First-principles data

crystal, symmetry, theory, result
Ta2VMn, "P4/mmm, No. 123", r2SCAN with spin–orbit coupling, orbital moment per Mn atom (M ∥ c) -0.014 μB; μ_orb of Mn (spins ∥ a) -0.004 μB
Nb2Fe3Ir, P63/mmc, r2SCAN with spin–orbit coupling, orbital moment per Fe atom (M ∥ c) 0.066 μB; μ_orb of Fe (spins ∥ a) 0.085 μB
LaCo2Zn, R-3m, r2SCAN with spin–orbit coupling, orbital moment per Co atom (M ∥ c) 0.065 μB; μ_orb of Co (spins ∥ a) 0.079 μB
CaIr2O6, "P-31m, No. 162", r2SCAN with spin–orbit coupling, orbital magnetic moment of iridium with spins along [120] 0.127 μB
Sc3Co6Si2, Im-3m, r2SCAN with spin–orbit coupling, μ_orb of Sc (spins ∥ a) -0.006 μB; μ_orb of Co (spins ∥ a) 0.057 μB
Li4PdCrO6, "C2, No. 5", r2SCAN with spin–orbit coupling, Pd orbital moment for magnetization along [1 0 −0.57] 0.000 μB; Cr orbital moment for magnetization along [1 0 −0.57] -0.056 μB; Pd orbital moment for magnetization along [0.76 0 1] 0.004 μB; Cr orbital moment for magnetization along [0.76 0 1] -0.044 μB
BaCuRu5O11, "P6_3mc, No. 186", r2SCAN with spin–orbit coupling, orbital moment per Cu atom (M ∥ c) 0.062 μB; μ_orb of Cu (spins ∥ a) 0.020 μB
Y3Co2Ni, "P4/mmm, No. 123", r2SCAN with spin–orbit coupling, orbital moment per Co atom (M ∥ c) 0.050 μB; orbital moment per Ni atom (M ∥ c) 0.003 μB; μ_orb of Co (spins ∥ a) 0.052 μB; μ_orb of Ni (spins ∥ a) 0.015 μB
AgPd2F6, "C2/m, No. 12", r2SCAN with spin–orbit coupling, Ag orbital moment for magnetization along the b axis 0.038 μB; Pd orbital moment for magnetization along the b axis 0.027 μB; Ag orbital moment for magnetization along [1 0 0.80] 0.039 μB; Pd orbital moment for magnetization along [1 0 0.80] 0.009 μB
Y2Fe3Ni, "R-3m, No. 166", r2SCAN with spin–orbit coupling, orbital moment per Ni atom (M ∥ c) 0.049 μB; μ_orb of Ni (spins ∥ a) 0.052 μB
Ag3CrTi3S8, "R-3m, No. 166", r2SCAN with spin–orbit coupling, orbital moment per Ti atom (M ∥ c) -0.008 μB; μ_orb of Ti (spins ∥ a) -0.010 μB
NbCoAs, "Pnma, No. 62", r2SCAN with spin–orbit coupling, orbital moment per Nb atom (M ∥ c) -0.005 μB; orbital moment per Co atom (M ∥ c) 0.040 μB; μ_orb of Nb (spins ∥ a) -0.004 μB; μ_orb of Co (spins ∥ a) 0.030 μB
TiV7, R-3m, r2SCAN with spin–orbit coupling, orbital moment per Ti atom (M ∥ c) -0.008 μB; μ_orb of Ti (spins ∥ a) -0.009 μB
Co2ZnGe, "P4/mmm, No. 123", r2SCAN with spin–orbit coupling, μ_orb of Co (spins ∥ a) 0.031 μB
thiospinel CuTi2S4, Fd-3m, r2SCAN with spin–orbit coupling, μ_orb of Ti (spins ∥ a) -0.004 μB
VRh, "Cmmm, No. 65", r2SCAN with spin–orbit coupling, μ_orb of Rh (spins ∥ a) 0.002 μB; orbital moment per Rh atom (M ∥ c) 0.007 μB
ZnMnO3, C2/m, r2SCAN with spin–orbit coupling, Mn orbital moment for magnetization along [1 0 0.13] -0.015 μB
NbMoFe4, "F-43m, No. 216", r2SCAN with spin–orbit coupling, μ_orb of Nb (spins ∥ a) -0.002 μB; μ_orb of Mo (spins ∥ a) -0.021 μB; μ_orb of Fe (spins ∥ a) 0.037 μB
V6MnFe, Pm-3, r2SCAN with spin–orbit coupling, μ_orb of V (spins ∥ a) -0.007 μB; μ_orb of Fe (spins ∥ a) 0.034 μB
CrMn3Ir12, P4/mmm, r2SCAN with spin–orbit coupling, orbital moment per Cr atom (M ∥ c) 0.066 μB; orbital magnetic moment of chromium with spins along [110] 0.081 μB
Mn2TaTe6, C2/m, r2SCAN with spin–orbit coupling, Mn orbital moment for magnetization along [−0.93 0 1] 0.054 μB; Ta orbital moment for magnetization along [−0.93 0 1] -0.032 μB; Mn orbital moment for magnetization along the b axis 0.052 μB; Ta orbital moment for magnetization along the b axis -0.042 μB
MoFe4Ir, F-43m, r2SCAN with spin–orbit coupling, μ_orb of Mo (spins ∥ a) -0.030 μB; μ_orb of Fe (spins ∥ a) 0.088 μB; μ_orb of Ir (spins ∥ a) 0.073 μB
Mn2VCl6, "C2/m, No. 12", r2SCAN with spin–orbit coupling, V orbital moment for magnetization along the b axis -0.022 μB
Fe2Pd2Au, "C2/m, No. 12", r2SCAN with spin–orbit coupling, Au orbital moment for magnetization along the b axis 0.037 μB
Hf2FeZn, "P4/mmm, No. 123", r2SCAN with spin–orbit coupling, orbital moment per Fe atom (M ∥ c) 0.051 μB; orbital magnetic moment of zinc with spins along [110] -0.002 μB
CoZn, "P4/mmm, No. 123", r2SCAN with spin–orbit coupling, orbital moment per Co atom (M ∥ c) 0.074 μB; μ_orb of Co (spins ∥ a) 0.071 μB
Nb2WFe, "P4/mmm, No. 123", r2SCAN with spin–orbit coupling, orbital moment per Nb atom (M ∥ c) -0.008 μB; orbital moment per Fe atom (M ∥ c) 0.075 μB; μ_orb of Fe (spins ∥ a) 0.073 μB
MnCoRuGa, F-43m, r2SCAN with spin–orbit coupling, orbital magnetic moment of cobalt with spins along [1 −1 1] 0.036 μB; orbital magnetic moment of cobalt with spins along [110] 0.039 μB
V2MnIr3, "Cmmm, No. 65", r2SCAN with spin–orbit coupling, Mn orbital moment for magnetization along the b axis 0.056 μB; orbital moment per V atom (M ∥ c) 0.024 μB; orbital moment per Mn atom (M ∥ c) 0.040 μB
Hf4MnRu3, "P4/mmm, No. 123", r2SCAN with spin–orbit coupling, μ_orb of Mn (spins ∥ a) 0.007 μB
Ti4WCo5, "P4/mmm, No. 123", r2SCAN with spin–orbit coupling, μ_orb of W (spins ∥ a) -0.063 μB
V2Ni9Cu, "P4/mmm, No. 123", r2SCAN with spin–orbit coupling, orbital moment per V atom (M ∥ c) -0.003 μB; orbital moment per Cu atom (M ∥ c) 0.004 μB; μ_orb of V (spins ∥ a) -0.001 μB; μ_orb of Cu (spins ∥ a) 0.001 μB